Simulation summary

* tetragonal Ti2Ge (titanium germanide) [P4/nmm]: r2SCAN meta-GGA Bader partial charge averaged over Ti sites 0.98 e, Bader partial charge averaged over Ge sites -1.96 e
* tetragonal SrCuF4 (strontium copper fluoride) [I4/mcm]: r2SCAN meta-GGA Bader partial charge averaged over Sr sites 1.73 e, Bader partial charge averaged over Cu sites 1.38 e, Bader partial charge averaged over F sites -0.78 e
* BiMn(AsO4)2 [I-4m2]: r²SCAN+U Bader partial charge averaged over Bi sites 2.33 e, Bader partial charge averaged over Mn sites 1.72 e, Bader partial charge averaged over As sites 2.79 e, Bader partial charge averaged over O sites -1.20 e
* MnIr5 [Cm]: r2SCAN meta-GGA Bader partial charge averaged over Mn sites 0.95 e, Bader partial charge averaged over Ir sites -0.19 e
* monoclinic FMnO [Pm]: r²SCAN+U Bader partial charge averaged over Mn sites 1.91 e, Bader partial charge averaged over O sites -1.13 e, Bader partial charge averaged over F sites -0.77 e
* orthorhombic Ga5P3Te3 [Pmm2]: r²SCAN+rVV10 Bader partial charge averaged over Ga sites 0.81 e, Bader partial charge averaged over P sites -0.89 e, Bader partial charge averaged over Te sites -0.46 e
* hexagonal Ba3P4Sb2Sr3 [P-62m]: r²SCAN+rVV10 Bader partial charge averaged over Ba sites 1.31 e, Bader partial charge averaged over Sr sites 1.40 e, Bader partial charge averaged over Sb sites -1.32 e, Bader partial charge averaged over P sites -1.37 e
* orthorhombic intermetallic IrZn2 [Pnma]: r2SCAN meta-GGA Bader partial charge averaged over Ir sites -0.88 e, Bader partial charge averaged over Zn sites 0.44 e
* orthorhombic Tl2InI3 (thallium indium iodide) [Immm]: r²SCAN+rVV10 Bader partial charge averaged over Tl sites 0.58 e, Bader partial charge averaged over In sites 0.63 e, Bader partial charge averaged over I sites -0.60 e
* trigonal intermetallic ScMgPd2Ga2 [P-3m1]: r2SCAN meta-GGA Bader partial charge averaged over Sc sites 1.58 e, Bader partial charge averaged over Mg sites 1.60 e, Bader partial charge averaged over Pd sites -1.36 e, Bader partial charge averaged over Ga sites -0.22 e
* monoclinic B2MgO5Sr [P21/c]: r2SCAN meta-GGA Bader partial charge averaged over Sr sites 1.67 e, Bader partial charge averaged over Mg sites 1.77 e, Bader partial charge averaged over B sites 2.41 e, Bader partial charge averaged over O sites -1.65 e
* orthorhombic intermetallic LaYRhPt [Amm2]: r2SCAN meta-GGA Bader partial charge averaged over La sites 1.39 e, Bader partial charge averaged over Y sites 1.66 e, Bader partial charge averaged over Rh sites -1.42 e, Bader partial charge averaged over Pt sites -1.63 e